Computed values

DFT-r2SCAN predicts that Nb5Mn4Fe (space group P4/mmm, no. 123) has an absorption cross section per unit volume of a small sphere in water from 400 to 700 nm of 7.5 μm²/μm³ and an absorption cross section per unit volume of a small sphere in water from 700 to 1350 nm of 2.7 μm²/μm³.
DFT-r2SCAN gives La2PtSi (space group P21/m) a number of electrons in occupied 5d states per La atom of 2.1, a La 5d-band center vs. EF (occupied states) of -2.22 eV, a number of electrons in occupied 4f states per La atom of 0.2, a La 4f-band center vs. EF (occupied states) of -1.75 eV, a number of electrons in occupied 5d states per Pt atom of 8.9 and a Pt 5d-band center vs. EF (occupied states) of -3.54 eV.
DFT-HSE06 gives Sn4SSeTe2 (space group R3m, no. 160) a calculated band gap Eg of 0.38 eV.
PBEsol+DMFT predicts that Pd2Ni (space group P-1, no. 2) has a largest local d moment surviving at long times in the paramagnet of 0.679 μ_B and a maximum short-time (τ = 0) d-shell moment of 1.064 μ_B.
DFT-r2SCAN predicts that V3Zn (space group Cmmm, no. 65) has a density of 6.76 g/cm^3, an E_hull (compound itself excluded from the hull) of 8 meV atom⁻¹, a cohesion energy of 3.91 eV per atom and a DOS at the Fermi level of 0.89 per eV per atom.
DFT-r2SCAN predicts that double perovskite La2ZnIrO6 has an average Bader charge of La of 2.16 e, an average Bader charge of Zn of 1.38 e, an average Bader charge of Ir of 1.68 e and an average Bader charge of O of -1.23 e.
DFT-r2SCAN predicts that caesium tetrafluoroborate (space group Pnma, no. 62) has a mean onsite force constant of the cesium atoms of 34 N/m, a mean onsite force constant of the boron atoms of 595 N/m and a mean onsite force constant of the fluorine atoms of 214 N/m.
DFT-r2SCAN predicts that CaCuF6 (space group P-1, no. 2) has a cell volume per atom of 12.6 Å³ per atom.
DFT-HSE06 gives a neutral vacancy on the Au sublattice (VAu) (site 1 of 4) in MgAu8Ga2 (space group P-1, no. 2) (33 atoms/cell) a D(E) averaged from about 0.4 eV below to about 0.4 eV above EF of 0.214 states/eV per atom.
DFT-r2SCAN predicts that Ti5NbAl4 (space group P4/mmm, no. 123) has a product of resistivity and electron mean free path along the least favourable axis of 118 ×10⁻¹⁶ Ω m² and a transport spin polarisation of -2 %.
r²SCAN+rVV10 gives the (10-2) Cu(O2)F3 surface (space group P2/m, no. 10) (outermost layer half a plane of Cu, subsurface OF) a perpendicular relaxation of the outermost copper atoms away from the slab's central plane of -0.83 Å.
r²SCAN with HSE06 band edges predicts that a vacancy on the Ba sublattice (VBa) in BaSr2O3 (space group Immm, no. 71) (under the most favorable growth conditions for the defect) has a formation energy at the VBM for charge state +1 of 3.06 eV, a formation energy at the VBM for charge state -1 of 3.27 eV and a formation energy at the VBM for charge state -2 of 4.22 eV.
r²SCAN+rVV10 gives the tetragonal SnO2(100)/orthorhombic Rb2PtS2(001) interface an interfacial work of separation of 0.713 J m-2, a minimum distance across the interface d_min of 2.72 Å and an interface dipole barrier of 3.91 eV.
DFT-r2SCAN predicts that GaHfTe (space group P4/nmm, no. 129) has a nearest-neighbour Ga–Ga distance of 2.71 Å and a Hf–Te nearest-neighbor distance of 2.91 Å.
DFT-r2SCAN predicts that Pt4BiP (space group C2/m, no. 12) has a cell volume per atom of 17.6 Å³ per atom.
PBEsol+DMFT predicts that Y2TiAg6 (space group P6/mmm) has a largest local d moment surviving at long times in the paramagnet of 0.670 μ_B, a maximum short-time (τ = 0) d-shell moment of 1.823 μ_B and a m*/m_band of 1.216.
r²SCAN+rVV10 with HSE06 band edges predicts that a Sn interstitial (Sn_i) in antiperovskite Sr3SnO (space group Pm-3m, no. 221) (under the most favorable growth conditions for the defect) (remark: further charges may be stable) has a defect formation energy E^f for a mid-gap Fermi level of 3.17 eV.
DFT-r2SCAN gives Ag3Zn8Ga2 (space group R-3m, no. 166) an electric field gradient (EFG) Vzz at gallium nuclei of -8.65 ×10²¹ V/m², a (Vxx − Vyy)/Vzz at the Ga site of 0.00, a magnitude of e²qQ/h at the Ga site of 35.8 MHz and a highest nuclear quadrupole resonance frequency of gallium of 17.9 MHz.
DFT-r2SCAN predicts that Ba4Ge2O (space group P21/m, no. 11) has a number of electrons in occupied 2p states per O atom of 5.2 and an O 2p-band center vs. EF (occupied states) of -4.04 eV.
BEEF-vdW gives CaLiYIn (space group F-43m, no. 216) (remark: without LO-TO splitting) a maximum zone-center phonon frequency (no LO-TO splitting) of 298 cm⁻¹.
r²SCAN+rVV10 predicts that Fm-3m Pd(110) on Fd-3m La2Zr2O7(110) has a minimum distance across the interface d_min of 2.02 Å and an interface dipole barrier of 1.36 eV.
DFT-r2SCAN gives LiTlZnS2 (space group I-4m2, no. 119) a Li–S nearest-neighbor distance of 2.38 Å, a Zn–S nearest-neighbor distance of 2.38 Å and a Tl–S nearest-neighbor distance of 3.43 Å.
PBE0 predicts that CsTa3O6(SeO3)2 (space group P-3m1, no. 164) (geometry: r2SCAN) has a calculated min. direct gap of 4.94 eV.
r²SCAN+rVV10+SOC gives W2IrPt (space group P4/mmm, no. 123) a D(E) averaged from about 0.2 eV below to about 0.2 eV above EF of 0.525 states/eV per atom and a Fermi velocity averaged over the Fermi surface of 5.008 10⁵ m/s.
r²SCAN+U gives FeSc2SnO6 (space group P1, no. 1) (T = 600 K) a lattice contribution to the thermal conductivity of 4.2 W m⁻¹ K⁻¹, a κL (isotopically pure) of 4.2 W m⁻¹ K⁻¹, a lattice thermal conductivity including grain-boundary scattering (100 nm grains) of 3.2 W m⁻¹ K⁻¹, a lattice heat diffusivity of 1.3 mm²/s, an isochoric heat capacity Cv of 3.30 MJ/(m³ K) and a heat-capacity-weighted anharmonic linewidth-to-frequency ratio in percent of 3.9.
DFT-PBEsol predicts that RuIr (space group P-3m1, no. 164) (-2% isotropic strain within the (0001) plane) has a cell volume per atom of 13.4 Å³ per atom.
DFT-r2SCAN predicts that LiCa3PtO6 (space group R-3c) has a number of electrons in occupied 5d states per Pt atom of 7.3, a Pt 5d-band center vs. EF (occupied states) of -4.69 eV, a number of electrons in occupied 2p states per O atom of 5.2 and an O 2p-band center vs. EF (occupied states) of -2.62 eV.
r²SCAN+rVV10 and r²SCAN gives W3MoSe4S4 (space group P3m1, no. 156) (remark: signs depend on the cell's orientation) a piezo coefficient d15 of 0.0 pC/N, a piezo coefficient d22 of 0.3 pC/N, a piezo coefficient d31 of 0.0 pC/N and a piezo coefficient d33 of 0.0 pC/N.
DFT-r2SCAN gives NaSr2AsI2 (space group Pmmn) a cell volume per atom of 35.4 Å³ per atom.
DFT-HSE06 predicts that a substitutional Y impurity at the Al site (YAl) in aluminum nitride (remark: shallow levels aren't counted) has a maximum stable defect charge q of 1 e and a lowest stable net charge of 0 e.
r²SCAN+rVV10 predicts that the tetragonal Ni2B(101)/tetragonal AgGaS2(110) interface has a minimum distance across the interface d_min of 2.18 Å and an interface dipole barrier of -0.144 eV.
r²SCAN+rVV10 predicts that Fm-3m Cu(111) on Fm-3m K2O(111), fit 2 (remark: this method failed a lab check: work of separation) has an interfacial work of separation of 0.573 J m-2.